Rh2IrPt intermetallic (space group Pmmm) by r²SCAN -> distance to the convex hull 19 meV/atom, cohesive energy (E_coh) 5.95 eV per atom, density of states at the Fermi level 1.12 per eV per atom, band-structure Sommerfeld coefficient γ_band 10.56 mJ/(mol K²), theoretical density 17.33 g cm⁻³, heat of formation with spin-orbit effects included -0.039 eV per atom
barium nickel palladium arsenide (BaNiPdAs2) (space group I-4m2) by r²SCAN -> distance to the convex hull 57 meV/atom, cohesive energy (E_coh) 4.05 eV per atom, density of states at the Fermi level 0.69 per eV per atom, band-structure Sommerfeld coefficient γ_band 8.10 mJ/(mol K²), theoretical density 7.00 g cm⁻³
MgCrRh2 intermetallic (space group Fm-3m) by r²SCAN -> distance to the convex hull 22 meV/atom, cohesive energy (E_coh) 4.33 eV per atom, density of states at the Fermi level 0.61 per eV per atom, band-structure Sommerfeld coefficient γ_band 5.76 mJ/(mol K²), theoretical density 8.33 g cm⁻³
HoRuB2 (space group Pnma) by r²SCAN -> distance to the convex hull 0.0 meV/atom, density of states at the Fermi level 0.61 per eV per atom, band-structure Sommerfeld coefficient γ_band 5.80 mJ/(mol K²), theoretical density 9.76 g cm⁻³
La2Rh2Sn intermetallic (space group P4/mbm) by r²SCAN -> distance to the convex hull 47 meV/atom, cohesive energy (E_coh) 5.24 eV per atom, density of states at the Fermi level 0.56 per eV per atom, band-structure Sommerfeld coefficient γ_band 6.60 mJ/(mol K²), theoretical density 8.60 g cm⁻³, heat of formation with spin-orbit effects included -0.838 eV per atom
Sc4MgZn intermetallic (space group P4/mmm) by r²SCAN -> distance to the convex hull 26 meV/atom, cohesive energy (E_coh) 3.35 eV per atom, density of states at the Fermi level 0.70 per eV per atom, band-structure Sommerfeld coefficient γ_band 9.84 mJ/(mol K²), theoretical density 3.32 g cm⁻³
ZrTi2Sn intermetallic (space group Cmcm) by r²SCAN -> distance to the convex hull 0.0 meV/atom, cohesive energy (E_coh) 4.99 eV per atom, density of states at the Fermi level 0.52 per eV per atom, band-structure Sommerfeld coefficient γ_band 4.88 mJ/(mol K²), theoretical density 6.31 g cm⁻³, heat of formation with spin-orbit effects included -0.416 eV per atom
potassium copper chloride (K2Cu2Cl5) (space group Ima2) by r2SCAN+rVV10 -> distance to the convex hull 0.0 meV/atom, cohesive energy (E_coh) 3.30 eV per atom, density of states at the Fermi level 0.37 per eV per atom, band-structure Sommerfeld coefficient γ_band 7.83 mJ/(mol K²), theoretical density 2.90 g cm⁻³